r2SCAN meta-GGA run on Pd3Se2 (space group R32, No. 155) finished: unit cell volume (hexagonal axes, 15 atoms) = 283.5 Å³
DFT (PBEsol) run on V4NiGa (space group Cmmm, No. 65) finished: unit cell volume (12 atoms) = 150.8 Å³, volume per atom = 12.56 Å³
r2SCAN meta-GGA run on cubic perovskite YRh3B finished: cell volume V (Z = 1) = 72.80 Å³
MACE-MPA-0 (machine-learned potential) run on Ag3Zn3Ga2 (space group Amm2, No. 38) finished: unit-cell volume = 265.7 Å³, number of atoms in the cell = 16
r2SCAN meta-GGA run on Ni3Ga4Ge3 (space group Im-3m, No. 229) finished: unit cell volume (40 atoms) = 596.8 Å³
SevenNet-0 (machine-learned potential) run on HfZr2TiO8 (space group Imm2, No. 44) finished: conventional cell volume = 300.4 Å³, number of formula units Z = 2, volume per atom = 12.52 Å³
PET-MAD-S 1.6 (machine-learned potential) run on LiSbSe2 (space group Cm, No. 8) finished: volume of the unit cell (8 atoms) = 195.2 Å³
r2SCAN meta-GGA run on La3Cu2Si4 (space group P-62m) finished: unit cell volume (9 atoms) = 193.2 Å³
DFT (PBEsol) run on ordered In0.75Ga0.25Te (space group I-42m, No. 121) finished: volume of the unit cell (16 atoms) = 473.0 Å³, volume per atom = 29.56 Å³
DFT (PBE) run on zinc blende Si0.5Ge0.5 finished: cell volume V (8 atoms) = 175.6 Å³
r2SCAN meta-GGA run on Y2TiO5 (space group P21/c) finished: cell volume V (Z = 4) = 393.6 Å³
DFT-LDA run on Hf2HgN (space group P63/mmc) finished: volume of the unit cell (Z = 2) = 124.3 Å³, volume per atom = 15.54 Å³
r2SCAN meta-GGA run on Y3Ga3Ge (space group Imm2) finished: conventional cell volume = 313.9 Å³, number of formula units Z = 2
CHGNet 0.3.0+D3(BJ) (machine-learned potential) run on marcasite-type OsP2 (space group Pnnm) finished: cell volume = 86.53 Å³, number of atoms in the cell = 6
r2SCAN meta-GGA run on Pd2AgBi (space group Fm-3m) finished: unit cell volume (Z = 4) = 292.8 Å³, volume per atom = 18.30 Å³
SevenNet-0 (machine-learned potential) run on GaAl5SbAs5 (space group P3m1, No. 156) finished: unit cell volume = 295.3 Å³, number of atoms in the cell = 12
r2SCAN meta-GGA run on HoGG (Ho3Ga5O12) (space group Ia-3d, No. 230) finished: volume of the conventional unit cell = 1830 Å³, number of atoms in the cell = 160
DFT (PBE) run on Mn4CoGeC2 (space group Fmm2, No. 42) finished: unit-cell volume = 622.7 Å³, number of atoms in the cell = 64
r²SCAN0 run on HfSiO4 (space group I41/amd) finished: unit cell volume = 255.4 Å³, number of atoms in the cell = 24
r2SCAN meta-GGA run on Ge3P4 (space group P-43m) finished: cell volume = 142.4 Å³, number of formula units Z = 1
DFT (PBEsol) run on SrCo2As2 (space group I4/mmm, No. 139) finished: cell volume (10 atoms) = 175.5 Å³
PET-OMAD-S+D3(BJ) (machine-learned potential) run on LiGaSTe (space group I2_12_12_1, No. 24) finished: cell volume V (Z = 4) = 364.5 Å³, volume per atom = 22.78 Å³
PET-OMAD-S (machine-learned potential) run on Zr3CP (space group R3c) finished: cell volume (hexagonal axes, Z = 6) = 523.4 Å³
WC run on Si4C3Ge (space group P-43m, No. 215) finished: unit-cell volume = 101.6 Å³, number of atoms in the cell = 8
MACE-MPA-0 (machine-learned potential) run on silver orthoarsenate (Ag3AsO4) (space group P-43n, No. 218) finished: unit cell volume (Z = 2) = 244.8 Å³
DFT-LDA run on Zr2S3Te (space group Pmn21) finished: unit cell volume = 277.5 Å³, number of formula units Z = 2, volume per atom = 23.12 Å³
DFT (PBEsol) run on RhPt3 (space group Pmmm, No. 47) finished: unit cell volume (4 atoms) = 58.60 Å³, volume per atom = 14.65 Å³
r2SCAN meta-GGA run on Zr4C2Te (space group R-3m, No. 166) finished: unit cell volume (hexagonal axes, 21 atoms) = 377.6 Å³, volume per atom = 17.98 Å³
r2SCAN meta-GGA run on LaCu5Si3 (space group Cmcm) finished: cell volume = 545.8 Å³, number of atoms in the cell = 36
MACE-MPA-0 (machine-learned potential) run on Sn8S5SeTe2 (space group P2/m, No. 10) finished: unit cell volume = 437.8 Å³, number of formula units Z = 1, volume per atom = 27.36 Å³
r²SCAN+rVV10 run on orthorhombic caesium lead bromide (space group Pnma, No. 62) finished: unit-cell volume = 737.0 Å³, number of atoms in the cell = 20
r²SCAN+SOC run on LaAuGaAl2 (space group Imm2, No. 44) finished: cell volume (Z = 2) = 206.4 Å³